Computed values

Q: What does DFT (LDA) give for SnCd2SSe2 [P3m1]?
A: The minimum optical phonon frequency ω_min at the Γ point (imaginary modes negative) is 65.77 1/cm.

Q: What does HSE06 + SOC give for electrons in Sn2SiF8 [C2/m]?
A: The thermopower S with 1e+18 carriers/cm³ at 300 K is -670 uV/K, the thermopower S with 1e+19 carriers/cm³ at 300 K is -472 uV/K, the thermopower S with 1e+20 carriers/cm³ at 300 K is -276 uV/K and the thermopower S with 1e+21 carriers/cm³ at 300 K is -93 uV/K.

Q: What does DFT (r2SCAN) give for YBi(AsO4)2 [I-4m2]?
A: The electron Fröhlich parameter αe is 2.54, the electron polaron binding energy Ep is 142 meV, the electron polaron effective mass is 1.0 m_0, the Fröhlich coupling constant α for holes is 2.95, the polaron binding energy for holes is 167 meV and the hole-polaron mass m_pol is 1.6 m_0.

Task: estimate the DFT (r2SCAN) result for Ca2Ga3Al5 [P-4m2].
Answer: real permittivity ε′ at 633 nm 7.2 and absorptive part ε2 of the complex permittivity for 633 nm light 35

Q: What does r2SCAN+U give for Mg4VO5 [I4/m] (at 600 K)?
A: The size of cubic forces relative to harmonic forces in per cent for classical thermal motion is 18, the four-phonon percentage of the total scattering rate of heat-carrying phonons is 12 and the percentage contribution of tunneling to thermal conductivity is 6.

Q: What does DFT (r2SCAN) give for Sr2FeCrAsO3 [P4/nmm]?
A: The ⟨q_Bader⟩(Sr) is 1.55 e, the ⟨q_Bader⟩(Fe) is 0.50 e, the ⟨q_Bader⟩(Cr) is 1.74 e, the ⟨q_Bader⟩(As) is -1.21 e and the ⟨q_Bader⟩(O) is -1.38 e.

Q: What does DFT (r2SCAN) give for Zn2GeAs4 [Pnma]?
A: The electron effective mass for density of states calculations is 0.48 m_0, the conduction band effective density of states Nc at 300 K is 8.4e+18 cm⁻³, the energy separation to the next conduction band is 0.00 eV, the mh is 0.55 m_0, the valence band DOS mass is 0.58 m_0 and the NV (300 K) is 1.1e+19 cm⁻³.

Task: estimate the DFT (r2SCAN) result for SrAl2Zn2Ga2 [R-3m].
Answer: E_form -0.2 eV/atom